First-principles data

* In(O2)F4 (C2/m): r²SCAN+rVV10 shear modulus 30.6 GPa, Young's modulus 80.8 GPa, Poisson ratio 0.32, density 4.41 g/cm³, hydrostatic bulk modulus 72.8 GPa, universal anisotropy index 2.4
* SrGd2O4 (Pnma): r²SCAN+rVV10 shear modulus 61 GPa, Young's modulus 153 GPa
* Fe5B3 (I4/mcm): r2SCAN shear modulus 150 GPa, Young's modulus 369 GPa
* HfFe5 (F-43m): r2SCAN shear modulus 93.5 GPa, Young's modulus 236 GPa, Poisson ratio 0.26, density 9.50 g/cm³, hydrostatic bulk modulus 166 GPa, universal anisotropy index 0.07
* Pt2CuGa (I4/mmm): r2SCAN shear modulus 67.7 GPa, Young's modulus 184 GPa
* NaBaTeF (P4/nmm): r²SCAN+rVV10 shear modulus 19 GPa, Young's modulus 49 GPa
* LaNi2Zn (R-3m): r2SCAN shear modulus 33.9 GPa, Young's modulus 89.9 GPa, Poisson ratio 0.33, density 7.43 g/cm³, hydrostatic bulk modulus 86.3 GPa, universal anisotropy index 0.84
* Sc2Au (Pnma): r2SCAN shear modulus 36.1 GPa, Young's modulus 95.6 GPa, Poisson ratio 0.32, density 7.47 g/cm³, hydrostatic bulk modulus 89.3 GPa, universal anisotropy index 0.67